Computed values

Ru2SbTe3 in Pm, #6 was studied in r2SCAN, where its energy above hull equals 49 meV/atom, its cohesive energy equals 4.00 eV/atom, its states at Fermi level equals 0.28 per eV per atom, its unenhanced Sommerfeld coefficient equals 3.90 mJ/(mol K²), its density equals 8.53 g/cm³ and its formation energy with spin-orbit coupling equals -0.331 eV/atom.
NbHfS4 in C2/m, #12 was studied in r2SCAN+rVV10, where its energy above hull equals 65 meV/atom, its cohesive energy equals 5.75 eV/atom, its states at Fermi level equals 0.39 per eV per atom, its unenhanced Sommerfeld coefficient equals 5.58 mJ/(mol K²), its density equals 5.32 g/cm³ and its formation energy with spin-orbit coupling equals -1.450 eV/atom.
SnTlPt6 in P4/mmm, #123 was studied in r2SCAN, where its energy above hull equals 7 meV/atom, its cohesive energy equals 5.17 eV/atom, its states at Fermi level equals 0.53 per eV per atom, its unenhanced Sommerfeld coefficient equals 10.00 mJ/(mol K²), its density equals 18.76 g/cm³ and its formation energy with spin-orbit coupling equals -0.207 eV/atom.
HfCuZn2 in F-43m was studied in r2SCAN, where its energy above hull equals 69 meV/atom, its cohesive energy equals 3.48 eV/atom, its states at Fermi level equals 0.30 per eV per atom, its unenhanced Sommerfeld coefficient equals 2.88 mJ/(mol K²), its density equals 10.38 g/cm³ and its formation energy with spin-orbit coupling equals -0.175 eV/atom.
Sc3Te4 in Cmmm, #65 was studied in r2SCAN+rVV10, where its energy above hull equals 19 meV/atom, its cohesive energy equals 4.67 eV/atom, its states at Fermi level equals 0.34 per eV per atom, its unenhanced Sommerfeld coefficient equals 5.60 mJ/(mol K²), its density equals 5.45 g/cm³ and its formation energy with spin-orbit coupling equals -1.427 eV/atom.
Within r2SCAN, PdZr4Mg in P4/mmm, #123 is found to have an energy above hull of 24 meV/atom, a cohesive energy of 4.99 eV/atom, a states at Fermi level of 0.78 per eV per atom, an unenhanced Sommerfeld coefficient of 11.04 mJ/(mol K²) and a density of 6.36 g/cm³.
Cr8Mn3CuS16 in R3m, #160 was studied in r2SCAN, where its energy above hull equals 5 meV/atom, its cohesive energy equals 4.22 eV/atom, its states at Fermi level equals 0.24 per eV per atom, its unenhanced Sommerfeld coefficient equals 16.0 mJ/(mol K²) and its density equals 3.78 g/cm³.
ZrRh4In3 in I4/mmm was studied in r2SCAN, where its energy above hull equals 0.0 meV/atom, its cohesive energy equals 5.02 eV/atom, its states at Fermi level equals 0.41 per eV per atom, its unenhanced Sommerfeld coefficient equals 7.68 mJ/(mol K²) and its density equals 10.54 g/cm³.
Within r2SCAN, FeWTa6 in I4/mmm, #139 is found to have an energy above hull of 44 meV/atom, a cohesive energy of 7.56 eV/atom, a states at Fermi level of 0.71 per eV per atom, an unenhanced Sommerfeld coefficient of 13.36 mJ/(mol K²), a density of 16.3 g/cm³ and a formation energy with spin-orbit coupling of -0.016 eV/atom.
LuRa2PoO6 in Fm-3m, #225 was studied in r2SCAN, where its energy above hull equals 0.0 meV/atom, its cohesive energy equals 5.20 eV/atom, its states at Fermi level equals 0.28 per eV per atom, its unenhanced Sommerfeld coefficient equals 6.7 mJ/(mol K²), its density equals 9.42 g/cm³ and its formation energy with spin-orbit coupling equals -2.475 eV/atom.
Ga2Ta4N in Pbam, #55 was studied in r2SCAN, where its energy above hull equals 112 meV/atom, its cohesive energy equals 6.58 eV/atom, its states at Fermi level equals 0.32 per eV per atom, its unenhanced Sommerfeld coefficient equals 5.32 mJ/(mol K²), its density equals 13.49 g/cm³ and its formation energy with spin-orbit coupling equals -0.550 eV/atom.
Within r2SCAN+rVV10, AgAuTe2Se2 in P2/c is found to have an energy above hull of 32 meV/atom, a cohesive energy of 2.98 eV/atom, a states at Fermi level of 0.05 per eV per atom, an unenhanced Sommerfeld coefficient of 0.72 mJ/(mol K²), a density of 7.71 g/cm³ and a formation energy with spin-orbit coupling of -0.076 eV/atom.
NiCoSc3 in Pmmn, #59 was studied in r2SCAN, where its energy above hull equals 92 meV/atom, its cohesive energy equals 4.52 eV/atom, its states at Fermi level equals 0.29 per eV per atom, its unenhanced Sommerfeld coefficient equals 3.45 mJ/(mol K²) and its density equals 4.74 g/cm³.
Within r2SCAN, In3AgSr4 in P4/mmm, #123 is found to have an energy above hull of 39 meV/atom, a cohesive energy of 2.61 eV/atom, a states at Fermi level of 0.55 per eV per atom, an unenhanced Sommerfeld coefficient of 10.32 mJ/(mol K²) and a density of 5.12 g/cm³.
Within r2SCAN, RhMgCa in Imma, #74 is found to have an energy above hull of 55 meV/atom, a cohesive energy of 3.43 eV/atom, a states at Fermi level of 0.46 per eV per atom, an unenhanced Sommerfeld coefficient of 3.27 mJ/(mol K²) and a density of 4.47 g/cm³.
Sr3Ag4In4 in Immm was studied in r2SCAN, where its energy above hull equals 63 meV/atom, its cohesive energy equals 2.77 eV/atom, its states at Fermi level equals 0.59 per eV per atom, its unenhanced Sommerfeld coefficient equals 15.3 mJ/(mol K²) and its density equals 6.36 g/cm³.